DFT results

Formula, Space group, Functional, Remark, Result
Mn4Ir5Pd3, No. 99, r2SCAN, -, magnetic moment 0.00 μB/formula unit
CdAl4Sb4S, No. 160, HSE06, -, net magnetisation per formula unit 0.00 Bohr magnetons
ThRu6P4, No. 187, r2SCAN, -, magnetic moment 0.00 μB per formula unit
HgPt2S3, No. 164, r2SCAN, -, magnetic moment 0.00 μB/formula unit
Sr3O2Te, Immm, r2SCAN+rVV10, -, magnetic moment per formula unit 0.00 μB
FeZn2Al, No. 119, r2SCAN, -, net magnetic moment 0.00 μB per formula unit
BaLu2O4, Cmcm, PBE0, -, net moment 0.00 μB/formula unit
LaFe4P12, No. 204, PBE, -, net magnetisation per formula unit 0.00 Bohr magnetons
TlOs2O4(PO4), No. 139, r2SCAN, -, net magnetic moment 0.00 μB per formula unit
UPSe, No. 129, PBEsol+SOC, doubtful, total spin moment 1.52 μB/formula unit
LiYMo3O8, No. 156, LDA, -, net moment per formula unit 0.00 μB
CoAlCrBSe6, No. 147, r2SCAN+rVV10, the magnetic order is undecided, net magnetic moment 2.97 μB per formula unit
LaNi2Rh3, P6/mmm, r2SCAN, -, net moment 0.00 μB/formula unit
AgAu3Sc4O8, No. 194, r2SCAN, -, magnetic moment 0.00 μB per formula unit
Ba2CaB6O12, No. 148, r2SCAN+rVV10, -, total magnetic moment 0.00 μB/formula unit
CdCl2-type NiCl2, No. 166, r2SCAN+U+rVV10, -, magnetic moment per formula unit 0.00 μB
La2ThO4Te, No. 123, r2SCAN+rVV10, -, net moment per formula unit 0.00 μB
Ru4Rh3Co, No. 6, BEEF-vdW, another spin order may be lower, total magnetic moment 1.93 μB per formula unit
MnCoRh2, P4/mmm, r2SCAN, -, net moment 8.18 μB/formula unit
Hf2Se3S3, Pm, r2SCAN+D4, -, total magnetic moment 0.00 μB per formula unit
ScFeRh4Ga2, No. 123, r2SCAN, -, total magnetic moment per formula unit 0.00 μB
TaN, No. 109, r2SCAN, -, net magnetisation per formula unit 0.00 Bohr magnetons
PtCo4, No. 87, TASK, -, magnetic moment per formula unit 8.06 μB
V2O5, C2/m, r2SCAN, -, net moment 0.00 μB/formula unit